r2SCAN meta-GGA predicts that Ca2Mg3Ir (space group P63/mmc) has a product of resistivity and electron mean free path along the least favourable axis of 17.8 ×10⁻¹⁶ Ω m².
r2SCAN with hybrid band edges gives the a-Sc0.9Zr0.1O1.55–4H-SiC interface (remark: a learned potential made the glass) a valence band offset (4H-SiC relative to Sc0.9Zr0.1O1.55) of 1.978 eV.
r2SCAN + spin-orbit coupling gives electrons in chalcopyrite ZnSnN2 (remark: The undoped crystal's own electrons and holes change the coefficient by 10 μV/K or more up to 10¹⁸ per cm³ at 600 K and up to 10¹⁸ at 900 K, and the second set's often at heavier doping and lower temperature too. Those values hang on the gap, and on giving electrons and holes the same relaxation time. r2SCAN usually makes a gap too narrow. HSE06 gives these bands a gap of 1.18 eV) a largest ratio of power factor to scattering time at room temperature of 0.86 ×10¹⁰ W/(m K² s), a largest ratio of power factor to scattering time at 600 K of 2.5 ×10¹⁰ W/(m K² s) and a largest ratio of power factor to scattering time at 900 K of 4.8 ×10¹⁰ W/(m K² s).
HSE06 hybrid DFT gives monoclinic Sr2IrO5 (space group P2_1/c) a calculated energy band gap of 2.09 eV.
r2SCAN+rVV10 predicts that a BaZrO3(100)/WSi2(101) stack (remark: an idealized interface; this method failed its lab check) has a frozen-ion inverse interfacial capacitance of -0.2 m²/F and a clamped-ion equivalent oxide thickness change ΔEOT of -0.1 Å.
r2SCAN meta-GGA gives tetragonal Li2EuSiO4 (space group I-42m) a heat of formation of -2.86 eV atom⁻¹.
optB86b-vdW predicts that tetragonal Zn2SnPbSb4 (space group I-4) (at 6 GPa) has a calculated energy band gap of 0.00 eV.
r2SCAN meta-GGA gives InTi4N5 (space group R-3m) a calculated density of 5.67 g/cm³, a formation energy with respect to competing phases of 55 meV per atom, a cohesive energy of 6.05 eV atom⁻¹ and a DOS at EF of 0.23 per eV per atom.
DFT (PBEsol) gives monoclinic In2AlP2As (space group Cm) (at 2 GPa) a lowest ω_opt(Γ) (< 0 if imaginary) of 38.90 cm^-1.
r2SCAN meta-GGA gives Ca2Au6Ga (space group P-3m1) a V/N of 20.3 Å^3/atom.
r2SCAN meta-GGA gives SrInSi (space group C2/m) an average partial charge on strontium by Bader partitioning of 1.32 e, an average partial charge on indium by Bader partitioning of -0.45 e and an average partial charge on silicon by Bader partitioning of -0.87 e.
r2SCAN meta-GGA gives CaLaCuS3 (space group Pnma) a bulk modulus divided by modulus of rigidity of 1.98, a longitudinal sound velocity of 5.14 km s⁻¹, a speed of sound (transverse waves) of 2.83 km s⁻¹, a mean sound velocity vm of 3.15 km s⁻¹, a Debye temperature θD of 339 K and a κL,min of 0.78 W/(m K).
HSE06 hybrid DFT gives triclinic Sr2Se3 (space group P-1) a K0 of 41 GPa.
r2SCAN+U+rVV10 gives rhombohedral Rb3CrBr6 (space group R-3c) a conduction-band effective mass parallel to the ab plane of 6.6 m_0 and an electron effective mass along c of 7.9 m_0.
Stillinger-Weber (force field) gives tetragonal Zn2SSe (space group P-4m2) (at 1.5 GPa) a lowest ω_opt(Γ) (< 0 if imaginary) of 72.79 cm^-1.
HSE06 hybrid DFT predicts that Si3Al5 (space group Cmmm) has a heat of formation of 0.21 eV atom⁻¹.
r2SCAN meta-GGA gives tetragonal SrRh2Zn2B (space group P4/mmm) a K0 of 110 GPa.
r2SCAN meta-GGA predicts that hexagonal Ni3Cu (10-11) (space group P-6m2) (outermost layer Ni, subsurface Cu) has a vacuum work function of 4.69 eV.
HSE06, with r2SCAN's spin-orbit correction predicts that tetragonal Ga2GeTe (space group I-42d) has a calculated absorber energy bandgap (Eg) in the photodiode of 0.79 eV.
r2SCAN meta-GGA predicts that HgAsP (space group I212121) has a net spin moment of 0.00 μ_B/atom.
r2SCAN meta-GGA gives monoclinic VW4Mo (space group C2/m) a modulus of elasticity in shear of 137 GPa, a Young's modulus E of 355 GPa, a Poisson ratio (ν) of 0.30, a calculated density of 15.9 g/cm³, a bulk modulus −V(∂P/∂V) of 292 GPa and an elastic anisotropy (universal index) of 0.13.
r2SCAN meta-GGA gives monoclinic Pd3Pt2Sb2 (space group C2/m) an EFG tensor eigenvalue Vzz for Sb of -6.03 ×10²¹ V/m², an asymmetry parameter of the electric field gradient at Sb of 0.38, a magnitude of e²qQ/h at the Sb site of 79.2 MHz and a max. NQR freq. (Sb) of 23.1 MHz.
r2SCAN meta-GGA predicts that cubic Ni3Ga4 (space group Ia-3d) (remark: metallic, and in good metals electrons carry most of the heat) has a bulk modulus divided by modulus of rigidity of 2.18, a longitudinal sound velocity of 5.49 km s⁻¹, a speed of sound (transverse waves) of 2.93 km s⁻¹, a mean sound velocity vm of 3.27 km s⁻¹, a Debye temperature θD of 414 K and a κL,min of 1.1 W/(m K).
r2SCAN+rVV10 gives an ErAs(100)/ZrCoBi(100) stack a shortest interfacial contact distance of 2.46 Å and an interface dipole potential step ΔV of 0.37 eV.